First-principles data

crystal, space group, case, functional, remark, result, expt.
In₂AgSbTe₂, Cmc2₁, point defect Te_Sb, r²SCAN+rVV10 with HSE06 band edges, further charges may be stable, transition level (+/-) above E_v 0.42 eV; transition level (+/-) below E_c 0.05 eV, -
wurtzite cadmium monosulfide, -, point defect P_S, r²SCAN+rVV10 with HSE06 band edges, further charges may be stable, transition level (3+/0) above E_v 0.34 eV; transition level (3+/0) below E_c 1.89 eV; acceptor level (0/-) above E_v 0.86 eV; acceptor level (0/-) below E_c 1.37 eV, "CdS (P63mc): defect level above the valence band 120 meV (for P, acceptor, shallower of two listed levels)"
Y₄GeO₈, Pnma, point defect V_Ge, r²SCAN with HSE06 band edges, -, triple acceptor level (2-/3-) above E_v 2.34 eV; triple acceptor level (2-/3-) below E_c 2.66 eV; transition level (3-/4-) above E_v 2.37 eV; transition level (3-/4-) below E_c 2.63 eV, -
Pb4Zr3TiO12, P1, "Tl on Pb's site, site 1a at 0.24 0.5 0.74", r²SCAN with HSE06 band edges, -, transition level (+/-) above E_v 0.89 eV; transition level (+/-) below E_c 3.08 eV, -
BaP₁₀, Cmc2₁, "point defect O_P, site 4a: 0 0.19 0.58", r²SCAN with HSE06 band edges, -, transition level (+/-) above E_v 1.06 eV; transition level (+/-) below E_c 0.88 eV, -
ordered Hf₀.₅Zr₀.₅O₂, P2₁, point defect Sb_Zr, hybrid DFT (HSE06), -, transition level (+/-) above E_v 3.21 eV; transition level (+/-) below E_c 2.52 eV, -
CuSr₂O₂Br, R3̄m, point defect Cu_Sr, hybrid DFT (HSE06), -, acceptor level (0/-) above E_v 1.66 eV; acceptor level (0/-) below E_c 2.52 eV, -
Ca4Al6O13, I-43m, "O vacancy, site 2a at 0 0 0", DD-RSH-CAM, further charges may be stable, double donor level (2+/+) above E_v 3.50 eV; double donor level (2+/+) below E_c 4.48 eV; donor level (+/0) above E_v 5.46 eV; donor level (+/0) below E_c 2.52 eV, -
kieserite (MgSO₄·H₂O), -, point defect Hᵢ, r²SCAN with HSE06 band edges, -, transition level (+/-) above E_v 3.99 eV; transition level (+/-) below E_c 3.68 eV, -
olivine-type Mg₂SiSe₄, -, "point defect Si_Se, 8d: 0.17, 0.52, 0.25", r²SCAN with HSE06 band edges, further charges may be stable, transition level (4+/2+) above E_v 0.17 eV; transition level (4+/2+) below E_c 2.90 eV; double donor level (2+/+) above E_v 1.11 eV; double donor level (2+/+) below E_c 1.96 eV; donor level (+/0) above E_v 1.43 eV; donor level (+/0) below E_c 1.64 eV, -
4H-carborundum, P6₃mc, Ge_Si-V_Si associate, hybrid DFT (HSE06), Ge_Si–v_Si can rearrange into a lower defect, double acceptor level (-/2-) above E_v 2.41 eV; double acceptor level (-/2-) below E_c 0.73 eV; triple acceptor level (2-/3-) above E_v 2.72 eV; triple acceptor level (2-/3-) below E_c 0.42 eV, -
ordered Ga₀.₅Al₀.₅P, P4̄m2, point defect C_P, r²SCAN with HSE06 band edges, -, acceptor level (0/-) above E_v 0.06 eV; acceptor level (0/-) below E_c 2.23 eV, -
Rb₂Te₃, Pnma, "point defect As_Te, 4c position, (x, y, z) = (0.38, 0.25, 0.17)", DD-RSH-CAM, -, acceptor level (0/-) above E_v 1.20 eV; acceptor level (0/-) below E_c 0.43 eV, -
monoclinic hafnium(IV) oxide, P2₁/c, Ba_Hf-Ca_Hf associate, DFT (r2SCAN), the host may rearrange around Ba_Hf–Ca_Hf(-2), transition level (2-/4-) above E_v 1.53 eV, -
Ho2Si4CN6, P21/c, "Al on Si's site, site 4e at 0.18 0.23 0.66", DD-RSH-CAM, further charges may be stable; 4f levels left out, donor level (+/0) above E_v 0.23 eV; donor level (+/0) below E_c 4.78 eV; acceptor level (0/-) above E_v 0.74 eV; acceptor level (0/-) below E_c 4.27 eV, -
Ga₇Se₁₀, R32, "point defect I_Se, 9d: 0.59, 0, 0", r²SCAN+rVV10 with HSE06 band edges, further charges may be stable, transition level (+/-) above E_v 1.92 eV; transition level (+/-) below E_c 0.63 eV, -